At the rev-vdW-DF2 level, TaPdTe4 (#8) shows a unit cell volume of 313.2 Å³ and a number of formula units Z of 2.